Compound; Symmetry; Functional; Result
monoclinic Na2BaNpCl8 (sodium barium neptunium chloride); P2/m; r2SCAN+rVV10; "effective mass of holes at an angle of 13° to [10−1] 0.56 m₀; effective mass of holes at an angle of 16° to [101] 4.7 m₀"
hexagonal PrP3O9·3H2O; P-6; r²SCAN; "hole effective mass mh* in the (001) plane 15 m₀; c-axis hole effective mass 15 m₀"
triclinic Pr5Si2O17Se3F; P-1; r²SCAN; "effective mass of holes at an angle of 10° to [01−1] 2.8 m₀; effective hole mass along a direction 8° from the a axis 9.6 m₀"
rhombohedral RaSrTe2 (radium strontium telluride); R-3m; r2SCAN+rVV10; "hole effective mass mh* in the (001) plane 0.76 m₀; c-axis hole effective mass 0.71 m₀"